First-principles data

With r²SCAN with HSE06 band edges, we obtain for Hᵢ in GaInO₃ (R3̄) (at the chemical potential limit most favorable to the defect) a formation energy with Fermi level in mid gap of -0.26 eV. Calculations on Hᵢ in AGGS (AgGaGeS₄) (I4̄) (at the chemical potential limit most favorable to the defect) with r²SCAN with HSE06 band edges yield a formation energy with Fermi level in mid gap of 1.38 eV. With r²SCAN+rVV10 with HSE06 band edges, we obtain for Zr on Y's site in Y4GeTe4 (C2/m) (site 4i at 0.41 0 0.09, in the growth that favours it most) a formation energy with Fermi level in mid gap of 0.64 eV. Calculations on La(Sr) in Ba₆SrZrB₆O₁₈ (R3̄) (at the chemical potential limit most favorable to the defect) with r²SCAN with HSE06 band edges (remark: further charges may be stable) yield a formation energy with Fermi level in mid gap of -0.91 eV. Calculations on Cr(Zn) in zinc cyanamide (ZnCN₂) (I4̄2d) (chemical potential limit: equilibrium with host decomposition phases) with r²SCAN with HSE06 band edges yield a formation energy with Fermi level in mid gap of 2.10 eV. With r²SCAN with HSE06 band edges, we obtain for Pr(Na) in RuYNaH₆ (F4̄3m) (at the chemical potential limit most favorable to the defect) (remark: further charges may be stable) a formation energy with Fermi level in mid gap of -1.47 eV. With r²SCAN with HSE06 band edges, we obtain for Te(Al) in AlYTeO₆ (P3̄1c) (at the chemical potential limit most favorable to the defect) (remark: further charges may be stable) a formation energy with Fermi level in mid gap of 2.59 eV. Calculations on Be(Zn) in ZnBeSi₂As₄ (I4̄) (at the chemical potential limit most favorable to the defect) with r²SCAN with HSE06 band edges yield a formation energy with Fermi level in mid gap of -0.01 eV. With r²SCAN with HSE06 band edges, we obtain for Hᵢ in In₂AuCuS₄ (Fmm2) (at the chemical potential limit most favorable to the defect) a formation energy with Fermi level in mid gap of 0.92 eV. Calculations on Al(Zn) in ordered Mg₀.₅Zn₀.₅Te (P4̄m2) (at the chemical potential limit most favorable to the defect) with r²SCAN+rVV10 with HSE06 band edges (remark: further charges may be stable) yield a formation energy with Fermi level in mid gap of 0.07 eV. With r²SCAN with HSE06 band edges, we obtain for N(O) in cubic lanthanum oxide (Ia3̄) (at the chemical potential limit most favorable to the defect) a formation energy with Fermi level in mid gap of 1.38 eV. Calculations on Cl(S) in Ag₄K₂S₃ (C2/m) (Wyckoff 4i, x = 0.35, y = 0, z = 0.46, growth conditions giving the defect its lowest formation energy) with r²SCAN with HSE06 band edges yield a formation energy with Fermi level in mid gap of 1.09 eV.